DFT results

Calculations on Mg8PdGa2 [C2/m, no. 12] with r²SCAN yield a cell volume V (22 atoms) of 434.1 Å³.